DFT results

Crystal, Symmetry, System, Method, Result
strontium zinc chloride SrZnCl4, No. 88, -, r²SCAN+rVV10, highest phonon frequency 315 cm-1; highest longitudinal phonon frequency at gamma 315 cm-1; mean phonon frequency 154 cm-1; Debye temperature of the mean phonon frequency 296 K; widest phonon gap 26 cm-1; zero point energy 28.7 meV/atom
magnesium palladium antimonide Mg6Pd5Sb, No. 71, -, DFT (r2SCAN), interband ε2 (0.5 eV) 115; interband ε2 (0.75 eV) 60; interband ε2 (1 eV) 37; interband ε2 (1.25 eV) 21; interband ε2 (1.5 eV) 18; interband ε2 (2 eV) 15
lanthanum yttrium tantalum nitride La3Y2TaN6, No. 12, -, DFT (r2SCAN), field gradient Vzz (Y) 4.01 ×10²¹ V/m²; field gradient's asymmetry (Y) 0.22; field gradient Vzz (Ta) 6.81 ×10²¹ V/m²; field gradient's asymmetry (Ta) 0.50; quadrupole coupling size (Ta) 522 MHz; highest NQR line (Ta) 109 MHz
calcium bismuth zirconium oxide CaBi2ZrO6, No. 146, at 6 GPa, DFT (r2SCAN), lowest optical phonon at the zone centre (negative if imaginary) 83.46 cm⁻¹; mean electronic relative permittivity 5.358; long-wavelength refractive index (mean over directions) 2.315; birefringence (extraordinary less ordinary index) -0.079